Simulation summary

PBEsol predicts that Hf1 Si1 Ta1 (Fmmm) has an electrical resistivity at 300 K of 28 μΩ-cm.
r2SCAN predicts that ScRh3 (P63/mmc) has an electrical resistivity at 300 K of 14 μΩ-cm.
r2SCAN predicts that Pr1 Pt1 Sn1 (Pnma) has an electrical resistivity at 300 K of 54 μΩ-cm.
r2SCAN gives O1 Ti6 (P-31c) an electrical resistivity at 300 K of 95 μΩ-cm.
PBEsol predicts that Al1 Cu1 Mg1 Ni1 (F-43m) has an electrical resistivity at 300 K of 5 μΩ-cm.
PBEsol predicts that Ru1 Ti1 Zr2 (I4/mmm) has an electrical resistivity at 300 K of 29 μΩ-cm.
r2SCAN predicts that Mg2PtSi (P63/mmc) has an electrical resistivity at 300 K of 13 μΩ-cm.
r2SCAN predicts that C5 Nb1 Zr4 (C2/m) has an electrical resistivity at 300 K of 22 μΩ-cm.
PBEsol gives Gd1 Ru2 Si2 (I4/mmm) an electrical resistivity at 300 K of 16 μΩ-cm.
PBEsol predicts that LaZnAuAg (R3m) has an electrical resistivity at 300 K of 49 μΩ-cm.
PBEsol predicts that Cu2Rh3Al5 (P4/mmm) has an electrical resistivity at 300 K of 9 μΩ-cm.
PBEsol gives Li2AuSi (F-43m) an electrical resistivity at 300 K of 10 μΩ-cm.